First-principles data

[r2SCAN meta-GGA] Sr3Ca3Ru4O14 (P1, #1): electronic density of states at the Fermi level N(E_F) = 0.19 per eV per atom
[r2SCAN meta-GGA] HfTa14Nb (Cmmm, #65): electronic density of states at the Fermi level N(E_F) = 1.30 per eV per atom
[r2SCAN meta-GGA] Y12Co6Zn (Im-3, #204): electronic density of states at the Fermi level N(E_F) = 0.99 per eV per atom
[r2SCAN meta-GGA] Cu8Au4In (Pmm2, #25): electronic density of states at the Fermi level N(E_F) = 0.32 per eV per atom
[r2SCAN meta-GGA] CaNi2GeN (Cmcm, #63): electronic density of states at the Fermi level N(E_F) = 0.47 per eV per atom
[r2SCAN meta-GGA] SrRh2Sn4 (Pnma): electronic density of states at the Fermi level N(E_F) = 0.31 per eV per atom
[r2SCAN meta-GGA] Pu2Pt2Sn (P4/mbm, #127): electronic density of states at the Fermi level N(E_F) = 1.18 per eV per atom
[r2SCAN meta-GGA] Ti5WAl2 (I4/mmm, #139): electronic density of states at the Fermi level N(E_F) = 0.45 per eV per atom
[r2SCAN meta-GGA] Mg2AgAu5 (Pbam): electronic density of states at the Fermi level N(E_F) = 0.28 per eV per atom
[r2SCAN meta-GGA] Sc4AuGa3 (Pmm2): electronic density of states at the Fermi level N(E_F) = 0.64 per eV per atom
[r2SCAN meta-GGA] ScPt7Ge2 (I4/mmm, #139): electronic density of states at the Fermi level N(E_F) = 0.27 per eV per atom
[r2SCAN meta-GGA] Sc4SnGeC2 (P-6m2, #187): electronic density of states at the Fermi level N(E_F) = 0.22 per eV per atom
[r2SCAN meta-GGA] V2WCr (Fm-3m): electronic density of states at the Fermi level N(E_F) = 0.70 per eV per atom
[r2SCAN meta-GGA] Ba8RhPtAu2 (P2/m, #10): electronic density of states at the Fermi level N(E_F) = 0.47 per eV per atom
[r2SCAN meta-GGA] Y3ScRh8 (R3m, #160): electronic density of states at the Fermi level N(E_F) = 0.50 per eV per atom
[r2SCAN meta-GGA] Hf3TaRu2 (P4/mmm): electronic density of states at the Fermi level N(E_F) = 0.65 per eV per atom
[r2SCAN meta-GGA] Nb12MnAl3 (Pmmm, #47): electronic density of states at the Fermi level N(E_F) = 0.98 per eV per atom
[r2SCAN meta-GGA] Zr3Au2Zn7 (R-3m, #166): electronic density of states at the Fermi level N(E_F) = 0.52 per eV per atom
[r2SCAN meta-GGA] CaPtAl2Si (I4mm, #107): electronic density of states at the Fermi level N(E_F) = 0.26 per eV per atom
[r2SCAN meta-GGA] Ir2CuSn4 (R-3m): electronic density of states at the Fermi level N(E_F) = 0.37 per eV per atom
[r2SCAN meta-GGA] Ru2ZrSi (Cmcm, #63): electronic density of states at the Fermi level N(E_F) = 0.55 per eV per atom
[r2SCAN meta-GGA] Ti2VRh5 (Pbam, #55): electronic density of states at the Fermi level N(E_F) = 0.53 per eV per atom
[r2SCAN meta-GGA] Y3Ir3Ga (Cmcm): electronic density of states at the Fermi level N(E_F) = 0.52 per eV per atom
[r2SCAN meta-GGA] Ca5PdPt4 (P4/mmm, #123): electronic density of states at the Fermi level N(E_F) = 0.19 per eV per atom